Simulation summary

G₀W₀@r2SCAN gives Li3NbO4 (Pmn21) a computed smallest vertical QP gap minus fundamental QP gap (G₀W₀ without e–h interaction) of 0.22 eV.